{"formula": "Pd3Cu5", "sg": "Cmmm", "case": "+2.4% axial strain in the [001] direction", "xc": "DFT (r2SCAN)", "lowest optical phonon at the zone centre (negative if imaginary) [cm⁻¹]": 65.00}
{"formula": "Sc2InN3", "sg": "P-3m1", "case": "+1% axial strain in the [0001] direction", "xc": "DFT (r2SCAN)", "lowest optical phonon at the zone centre (negative if imaginary) [cm⁻¹]": 120.5, "mean lattice thermal conductivity at 300 K [W/(m K)]": 13.11, "lattice thermal conductivity across the c axis at 300 K [W/(m K)]": 14.53, "lattice thermal conductivity along the c axis at 300 K [W/(m K)]": 10.28, "mean lattice thermal conductivity at 300 K with a single isotope of each element [W/(m K)]": 13.12}
{"formula": "Zn5S2SeTe2", "sg": "R3m", "case": "+1.5% axial strain in the [1-100] direction", "xc": "DFT (r2SCAN)", "lowest optical phonon at the zone centre (negative if imaginary) [cm⁻¹]": 34.67}
{"formula": "Na5CuSbAs", "sg": "R3m", "xc": "DFT (PBEsol)", "lowest optical phonon at the zone centre (negative if imaginary) [cm⁻¹]": 43.37}